Computed values

Formula; Space group; Method; Result
Ba3SrPu2O9; C2/m; r2SCAN meta-GGA; "electron mass (along b) 30 m_e; electron mass (at 2° from a) 35 m_e"
ZnSeO3·H2O; P21/c; r2SCAN + SOC; r2SCAN gap with the coupling 4.79 eV
HgZnO2; Pna21; r2SCAN meta-GGA; calculated band gap 1.44 eV
C19H20INO3; P1; r2SCAN+rVV10; "electrons per atom (filled shells, N 2p) 2.8; band centre from the valence band top (filled shells, N 2p) -6.43 eV; electrons per atom (filled shells, I 5p) 5.7; band centre from the valence band top (filled shells, I 5p) -0.87 eV"